First-principles data

LaCoSi (P4/nmm); DFT (LDA); net moment 0.05 μB per atom
BaMnO2At (Cmcm); r2SCAN+U+rVV10; net moment 0.00 μB per atom
CrB-type vanadium monoboride (Cmcm); r2SCAN+rVV10; net moment 0.00 μB per atom
CuBr2 (C2/m); r2SCAN+rVV10; net moment 0.00 μB per atom
manganese tetraboride (MnB4) (Immm); DFT (PBEsol); net moment 0.11 μB per atom
MnPtSe4 (C2/m); MS2; net moment 0.50 μB per atom
TlSmW2O8 (C2/c); r2SCAN+rVV10 (remark: 4f moments left out); net moment 0.00 μB per atom
NaNiInCl6 (P-31c); r2SCAN+U; net moment 0.22 μB per atom
Pb2MnI6 (P-31m); HLE17; net moment 0.56 μB per atom
PtNi4 (I4/m), (001) in-plane biaxial strain of +0.8%; PBEsol+SOC; net moment 0.55 μB per atom
Fe6CoGe (Fm-3m); DFT (r2SCAN); net moment 2.24 μB per atom
silicon(II) oxide (SiO) (C222_1); DFT (r2SCAN); net moment 0.00 μB per atom